First-principles data

Task: estimate the DFT-PBEsol result for cubic Mn3Pt (space group #221) (up-up-down spin configuration).
Answer: lattice constant a 3.653 Å, density 12.26 g/cm³ and mean nearest-neighbour distance 2.576 Å

Q: What does DFT-r2SCAN give for BaHf2O5 (space group C2/m)?
A: The average Ba vibrational frequency ωav is 93 cm-1, the average Hf vibrational frequency ωav is 166 cm-1 and the average O vibrational frequency ωav is 414 cm-1.

Q: What does DFT-HSE06 give for Sr2AlVO5 (space group Ima2)?
A: The calculated smallest direct gap is 2.60 eV.

Task: estimate the DFT-r2SCAN result for a (011)-oriented surface of orthorhombic HfFe6Ga6 (space group #71) (terminated by a half layer of Fe over 2 Ga).
Answer: isotropic part of the surface stress tensor (positive for tension) 1.5 N/m

Q: What does DFT-r2SCAN give for rhombohedral Cu6Al (space group #148)?
A: The density of states at the Fermi level is 0.32 per eV per atom.

Task: estimate the r2SCAN shifted to the HSE06 gap result for RbNa2TaO4 (space group I-42m).
Answer: RI at 589 nm (polarization ⊥ c) 1.69 and n (E ∥ c, λ = 589 nm) 1.70

Q: What does rVV10 give for Pb2PtS6 (space group C2/m)?
A: The mean Pb-site bond distance (CN = 6) is 2.763 Å.

Q: What does PBE0 give for tetragonal iron(II) telluride (space group #129)?
A: The formation energy is -0.36 eV atom⁻¹.

Q: What does DFT-r2SCAN give for monoclinic Ti4IrS8 (space group #12)?
A: The density of states at the Fermi level is 0.48 per eV per atom.

Task: estimate the r2SCAN+rVV10 result for the (10-2) surface of Mn3(PO4)2 (space group P21/c).
Answer: surface formation energy 0.71 J m⁻²

Q: What does r2SCAN with HSE06 band edges give for Si replacing N (Si_N) in alpha-germanium(IV) nitride (Wyckoff 6c, x = 0.0, y = 0.68, z = 0.04, at equilibrium with the competing phases the host would decompose into)?
A: The defect formation enthalpy with the Fermi energy at midgap is 6.92 eV.

Q: What does HSE06 with spin–orbit coupling give for n-type carriers in rhombohedral ScRhF6 (space group #148)?
A: The S at carrier concentration 1e+18 cm⁻³ and T = 300 K is -748 μV/K, the S at carrier concentration 1e+19 cm⁻³ and T = 300 K is -549 μV/K, the S at carrier concentration 1e+20 cm⁻³ and T = 300 K is -351 μV/K and the S at carrier concentration 1e+21 cm⁻³ and T = 300 K is -154 μV/K.

Q: What does DFT-PBEsol give for orthorhombic ZnCu2SiS4 (space group #31) (remark: without LO-TO splitting)?
A: The top zone-centre optical mode is 510 cm-1.

Q: What does DFT-HSE06 give for monoclinic CuIn2AsTe2 (space group #9)?
A: The calculated electronic band gap is 0.70 eV.

Task: estimate the DFT-PBEsol result for Mg4Cr3TiN8 (space group R-3m).
Answer: calculated electronic band gap 0.00 eV

Task: estimate the DFT-r2SCAN result for a (110)-oriented surface of cubic MnFe3Co4 (space group #229).
Answer: surface formation energy 2.74 J m⁻²